Computed values

At the r2SCAN+rVV10 level, SiAs₂Se₅ [C2] shows a unit cell volume of 512.2 Å³, a number of formula units Z of 2 and a volume per atom of 32.01 Å³.
According to PET-OMAD-S (machine-learned potential), Pt₄Zn₃Ga₃ [P2/m] has a unit cell volume (Z = 1) of 159.9 Å³.
At the optB88-vdW level, beta-Ge3N4 [P63/m] shows a unit cell volume (14 atoms) of 177.2 Å³.
According to PBEsol+D3(BJ), zinc-blende InP [F-43m] has a unit cell volume of 196.1 Å³ and a number of formula units Z of 4.
At the PET-OMAD-S (machine-learned potential) level, Ba₃Sr [Fm3̄m] shows a unit cell volume of 899.6 Å³, a number of atoms in the cell of 16 and a volume per atom of 56.23 Å³.
At the GGA-PBEsol level, MnFe2Pd [I4/mmm] (remark: not the ground state) shows a unit cell volume (8 atoms) of 102.1 Å³.
According to r2SCAN+rVV10, BiAuBr6 [P-1] has a unit cell volume of 528.3 Å³ and a number of formula units Z of 2.
According to GGA-PBEsol, TaBSn₂ [P3m1] has a unit cell volume (4 atoms) of 81.26 Å³.